Simulation summary

revPBE predicts that ScGaN2 (space group R-3m) has a unit cell volume (hexagonal axes, 12 atoms) of 130.6 Å³ and a volume per atom of 10.88 Å³.

SOGGA11 gives Ti8CuRuRh2 (space group I4/mmm, #139) a cell volume V of 382.2 Å³ and a number of formula units Z of 2.